With PBE, we obtain for Zr5GeSb3 [P63/mcm] a volume of the conventional unit cell (18 atoms) of 383.8 Å³ and a volume per atom of 21.32 Å³.